Zn16NbSi15O48 (space group P1)
functional: r2SCAN meta-GGA
cell volume (Z = 1): 893.6 Å³
volume per atom: 11.17 Å³

Cd3ZnSe3Te (space group Pm)
functional: Stillinger-Weber (force field)
cell volume: 223.0 Å³
number of formula units Z: 1

Mg6GeTe8 (space group Imm2)
functional: r²SCAN+rVV10
cell volume: 1005 Å³
number of atoms in the cell: 30

LiGaO2 (space group Pna21)
functional: HSE06 hybrid DFT
cell volume: 172.5 Å³
number of atoms in the cell: 16

Y2Co2IrB6 (space group Cmmm)
functional: r2SCAN meta-GGA
cell volume: 237.8 Å³
number of formula units Z: 2
volume per atom: 10.81 Å³

otavite (CdCO3) (space group R-3c)
functional: DFT (PBEsol)
cell volume (hexagonal axes): 344.8 Å³
number of atoms in the cell: 30

Zr4Ta2Si3C2 (space group C2)
functional: MACE-MPA-0 (machine-learned potential)
cell volume: 371.1 Å³
number of atoms in the cell: 22

Pb4S3Se (space group Pmmm)
functional: PET-OMat-S (machine-learned potential)
cell volume: 222.7 Å³
number of formula units Z: 1